Within r²SCAN+rVV10 shifted to the HSE06 gap, chalcopyrite lithium indium telluride is found to have a refractive index at 589 nm (across c) of 2.88 and a refractive index at 589 nm (along c) of 2.90.

monoclinic La<sub>2</sub>Cl<sub>3</sub> (lanthanum sesquichloride) [C2/m] was studied in r²SCAN+rVV10, where its energy above hull equals 47 meV/atom, its cohesive energy equals 4.75 eV/atom and its density equals 4.16 g/cm³.

Within r²SCAN+rVV10 shifted to the HSE06 gap, Rb3GdBr2Cl4 [C2] is found to have a refractive index at 589 nm (at 12° from c) of 1.54, a refractive index at 589 nm (at 12° from a) of 1.56 and a refractive index at 589 nm (along b) of 1.56.

Y4GeSiC [Cmcm] was studied in r2SCAN meta-GGA, where its plasma frequency equals 1.37 eV, its rms Fermi velocity equals 4.87 ×10⁵ m/s, its resistivity times mean free path equals 136 ×10⁻¹⁶ Ω m², its lowest plasma frequency equals 1.35 eV, its highest plasma frequency equals 1.40 eV and its resistivity times mean free path along best axis equals 132 ×10⁻¹⁶ Ω m².

Sr2Cu16Zn [R3m] was studied in r2SCAN meta-GGA, where its volume equals 14.2 Å³ per atom.

monoclinic CsVS<sub>2</sub>O<sub>8</sub> [C2/m] was studied in GGA-PBEsol, where its theoretical band gap equals 0.00 eV.

monoclinic BaSrMgB<sub>2</sub>S<sub>6</sub> [Cm] was studied in optB88-vdW (remark: doubtful: it includes the strain energy of another functional's geometry), where its formation energy equals -1.46 eV per atom.

A neutral Rh-on-Ga antisite in RhPdZnGa [P4mm] (32-atom cell) was studied in r2SCAN meta-GGA, where its mean outward shift of the defect site's first shell of neighbours equals 0.005 Å and its largest shift of a host atom equals 0.129 Å.

Within MACE-MPA-0 (machine-learned potential), cubic TiMo<sub>2</sub>Al [F-43m] is found to have a lowest optical phonon at the zone centre (negative if imaginary) of 149.5 cm⁻¹.

orthorhombic Sn<sub>2</sub>C<sub>3</sub>Si<sub>3</sub> [Cmm2] was studied in HSE06 hybrid DFT, where its lowest optical phonon at the zone centre (negative if imaginary) equals -147.8 cm⁻¹.

Conduction electrons in κ-alumina was studied in HSE06 with spin–orbit coupling, where its Seebeck coefficient at 600 K (doping 1e+18 per cm³) equals -460 μV/K, its Seebeck coefficient at 600 K (doping 1e+19 per cm³) equals -266 μV/K and its Seebeck coefficient at 600 K (doping 1e+20 per cm³) equals -101 μV/K.

Within r²SCAN with spin–orbit coupling, conduction electrons in tetragonal SrSn<sub>3</sub>Te<sub>4</sub> [P4/mmm] (remark: The undoped crystal's own electrons and holes change the coefficient by 10 μV/K or more up to 10¹⁹ per cm³ at 600 K and up to 10¹⁹ at 900 K, and the second set's often at heavier doping and lower temperature too. Those values, of which some even have their sign reversed, hang on the gap, and on giving electrons and holes the same relaxation time. r2SCAN usually makes a gap too narrow. HSE06 gives these bands a gap of 0.29 eV) is found to have a Seebeck coefficient at 300 K (doping 1e+18 per cm³) of -212 μV/K, a Seebeck coefficient at 300 K (doping 1e+19 per cm³) of -116 μV/K, a Seebeck coefficient at 300 K (doping 1e+20 per cm³) of -73 μV/K and a Seebeck coefficient at 300 K (doping 1e+21 per cm³) of -48 μV/K.

a rhombohedral Ti<sub>5</sub>Al<sub>2</sub>C<sub>3</sub> (0001)/hexagonal MoS<sub>2</sub> (0001) stack was studied in r²SCAN+rVV10 (remark: this method failed a lab check: work of separation), where its work of separation equals 2.99 J/m².

monoclinic Ti<sub>6</sub>MoWGe<sub>4</sub> [C2/m] was studied in vdW-DF3-opt2, where its volume equals 15.4 Å³ per atom.

Ca2NiFeN2 [Pmmm] was studied in r2SCAN meta-GGA, where its field gradient Vzz (Ca) equals -2.45 ×10²¹ V/m², its field gradient's asymmetry (Ca) equals 0.22, its quadrupole coupling size (Ca) equals 2.42 MHz, its highest NQR line (Ca) equals 0.516 MHz, its field gradient Vzz (Ni) equals -2.67 ×10²¹ V/m² and its field gradient's asymmetry (Ni) equals 0.10.

tetragonal Mo<sub>4</sub>IrRhNi<sub>2</sub> [P4/mmm] was studied in r2SCAN meta-GGA, where its formation energy equals -0.09 eV per atom.

Experiment gives TaN (P-62m) a band gap of 0 eV (ε, hexagonal, a metal, no gap). Within PBEsol+DMFT at 600 K, paramagnetic, hexagonal TaN (tantalum nitride) [P-62m] is found to have a mass enhancement by DMFT of 1.05, an electronic heat capacity coefficient γ by DMFT, per formula unit of 0.4 mJ/(mol K²), an instantaneous local moment by DMFT of 1.587 μB, a lasting local moment by DMFT of 0.00 μB and a paramagnet's gap by DMFT of 0.0 eV.

A native oxygen interstitial (O<sub>i</sub>) in a-Si<sub>4</sub>N<sub>2</sub>O<sub>5</sub> (mean across sites) was studied in HSE06 hybrid DFT (remark: this method failed its lab check in oxides; a learned potential made the glass; HSE06 spreads holes too much in silica), where its transition level above valence band (0/-2) equals 2.61 eV and its transition level below conduction band (0/-2) equals 2.84 eV.

Within r²SCAN+rVV10 with HSE06 band edges, hydrogen in an interstitial position (H<sub>i</sub>) in trigonal InGeTe<sub>3</sub> [P-31m] (growth conditions giving the lowest defect formation energy) is found to have a formation energy with Fermi level at valence band top (charge +1) of 0.79 eV and a formation energy with Fermi level at valence band top (charge -1) of 2.57 eV.

amorphous Hf66Ba22Al12 oxide was studied in r2SCAN meta-GGA (remark: a learned potential made the glass), where its static dielectric constant equals 15.191.

Within r2SCAN meta-GGA, monoclinic Ca<sub>2</sub>ScTaO<sub>6</sub> [P2<sub>1</sub>/m] (at a temperature of 600 K) is found to have a frequency below which heat is carried (50%) of 76 cm-1 and a frequency below which heat is carried (90%) of 336 cm-1.

tetragonal MgCd<sub>3</sub>Te<sub>4</sub> [P-4m2] was studied in PET-OMAD-S+D3(BJ) (machine-learned potential), where its lowest optical phonon at the zone centre (negative if imaginary) equals 27.82 cm⁻¹.

orthorhombic Sc<sub>2</sub>RhPt<sub>5</sub> [Pbam] was studied in r2SCAN meta-GGA, where its reflectance (450 nm) equals 59 %, its reflectance (550 nm) equals 58 %, its reflectance (633 nm) equals 50 % and its reflectance (650 nm) equals 50 %.

Within r2SCAN meta-GGA, ZrIr3B4 [P63/m] is found to have a highest phonon frequency of 839 cm-1, a mean phonon frequency of 327 cm-1, a Debye temperature of the mean phonon frequency of 627 K, a widest phonon gap of 50 cm-1, a zero point energy of 60.8 meV/atom and an isochoric specific heat at 298 K of 0.221 J/(g K).

orthorhombic Mg<sub>2</sub>PtPd<sub>3</sub> [Cmmm] was studied in r²SCAN+SOC, where its density of states within about 0.2 eV of the Fermi level equals 0.429 states/eV per atom.

Within r2SCAN meta-GGA, orthorhombic Fe<sub>2</sub>CoSi [Pmmm] is found to have an interband ε2 (0.5 eV) of 46, an interband ε2 (0.75 eV) of 43, an interband ε2 (1 eV) of 32, an interband ε2 (1.25 eV) of 25, an interband ε2 (1.5 eV) of 25 and an interband ε2 (2 eV) of 22.

tetragonal Ca<sub>2</sub>Cu<sub>7</sub>Ga [P-4m2] was studied in r2SCAN meta-GGA, where its formation energy equals -0.08 eV per atom.

Within r2SCAN meta-GGA, the 119Sn Mössbauer effect in tetragonal Ca<sub>2</sub>AgAu<sub>4</sub>Sn<sub>3</sub> [P-4m2] is found to have a mean isomer shift against CaSnO3 or SnO2 of 1.83 mm/s.

Ba2Pt4SnAs3 [P-4m2] was studied in r2SCAN meta-GGA, where its states at Fermi level with spin-orbit coupling equals 0.56 per eV per atom.

monoclinic Rb<sub>3</sub>ScNp<sub>2</sub>Te<sub>6</sub> [C2/m] was studied in r²SCAN+rVV10, where its electron effective mass equals 0.56 electron masses.

monoclinic Pd<sub>2</sub>Zn<sub>3</sub>Al<sub>2</sub> [C2/m] was studied in r2SCAN meta-GGA, where its quadrupole coupling size (Al) equals 3.42 MHz and its highest NQR line (Al) equals 0.978 MHz.

a cubic AlP (110)/antifluorite Na<sub>2</sub>O (110) stack, lattice match 2 was studied in r²SCAN+rVV10, where its work of separation equals 2.12 J/m², its shortest distance across equals 1.83 Å and its interface dipole equals 4.17 eV.